We ran r²SCAN on La3Au2N (Cmcm) and found that its interband contribution to ε2 at 0.5 eV is 53, its interband contribution to ε2 at 0.75 eV is 38, its interband contribution to ε2 at 1 eV is 33, its interband contribution to ε2 at 1.25 eV is 26, its interband contribution to ε2 at 1.5 eV is 16 and its interband contribution to ε2 at 2 eV is 8.6.

We ran r²SCAN+U on BaW4O12 (Im-3m) and found that its interband contribution to ε2 at 0.5 eV is 13, its interband contribution to ε2 at 0.75 eV is 2.9, its interband contribution to ε2 at 1 eV is 0.93, its interband contribution to ε2 at 1.25 eV is 0.37, its interband contribution to ε2 at 1.5 eV is 0.17 and its interband contribution to ε2 at 2 eV is 0.05.